formula & space group & case & method & remark & result \\
\hline
trigonal Sb1 Se2 & No. 164 & sheet, 2 monolayers & r2SCAN+D3(BJ) & - & cleavage energy 0.36 J m-2 \\
tetragonal Ag1 Ca2 Fe1 O3 Se1 & No. 129 & (102) surface, terminated by a half-occupied layer of O, with Fe, a half-occupied layer of O and Ca beneath, from the bulk band edges & r2SCAN & - & surface EA 2.89 eV \\
rhombohedral Be1 Cd6 Te7 & No. 146 & - & DD-r2SCANH & - & computed band gap 1.96 eV \\
tetragonal Cu1 In3 P2 Te2 & No. 115 & point defect $\mathrm{Fe_{Cu}}$, at the allowed chemical potentials that minimize its formation energy & r2SCAN+rVV10 with HSE06 band edges & - & ΔH$_f$ (E$_F$ = E$_{VBM}$ + E$_g$/2) 1.47 eV \\
Bi(0001)/tetragonal zirconia-structured ZrO$_2$(001) interface & - & - & r2SCAN+rVV10 & this method failed a lab check: a work of adhesion's change between two substrates & ideal work of separation (W$_{sep}$) 0.38 J m-2; work of adhesion (capped at twice the metal surface energy) 0.38 J m-2 \\
sarcopside-type nickel(II) phosphate & No. 14 & (101) surface, terminated by 2 O, with P beneath & r2SCAN+U & - & filled surface-state position with respect to the VB maximum 0.98 eV; bulk CBM minus lowest unoccupied surface-state energy 0.68 eV; mean in-plane tensile surface stress -0.2 N/m \\
Rb4NiO4 & C2/m & neutral Rb vacancy (6-fold site), 36-atom cell & PBEsol & - & D(E) averaged from about 0.4 eV below to about 0.4 eV above E$_F$ 0.586 states/eV per atom; near-E$_F$ spin polarization -87.80 %; net magnetic moment of the simulation cell (spin only) 9 μ_B; max. atomic spin moment m$_s$ 1.022 μ_B \\
tetragonal Ca1 Co4 Ge4 Y1 & No. 123 & - & r2SCAN & - & principal component of the electric field gradient at the cobalt site -3.05 ×10²¹ V/m²; asymmetry parameter of the electric field gradient at Co 0.06; absolute value of the nuclear quadrupole coupling constant of cobalt 31.0 MHz; maximum cobalt nuclear quadrupole resonance (NQR) frequency 6.64 MHz \\
monoclinic Br4 Mn1 Pb1 & No. 10 & sheet, 2 monolayers & HSE06+D3 & - & cleavage energy 0.14 J m-2 \\
orthorhombic Ca1 Cu1 Lu1 S2 Se1 & No. 63 & - & r2SCAN & - & Cu–S nearest-neighbor distance 2.29 Å; Cu–Se nearest-neighbor distance 2.45 Å; Lu–S nearest-neighbor distance 2.68 Å; Ca–S nearest-neighbor distance 2.93 Å \\
monoclinic S1 Sc3 Te1 & No. 11 & - & r2SCAN & - & G-modulus 43 GPa; E 109 GPa \\
monoclinic Li3 Nb2 O6 V1 & No. 12 & - & r2SCAN+U & - & m$_e$*[010] 0.83 m_0; m$_e$* (2° from [001]) 14 m_0 \\
P3$_1$21 Se(10-10) on R-3m B(10-11) & - & - & r2SCAN+rVV10 with HSE06 band edges & - & valence band lineup (Se measured from B) -0.0228 eV; conduction band lineup (Se measured from B) -0.501 eV \\
monoclinic S3 Se1 V2 & No. 6 & - & r2SCAN+D3(BJ) & - & computed band gap 0.00 eV \\
hexagonal Al2 Se1 Te1 & No. 186 & - & HSE06+D3 & - & computed band gap 1.76 eV \\
cubic Sn1 Ti3 & No. 221 & uniaxially strained by +0.5% along [111] & PET-MAD-S 1.6 (machine-learned potential) & - & strain energy 0.182 meV atom⁻¹; uniaxial stress (tension positive) 0.725 GPa \\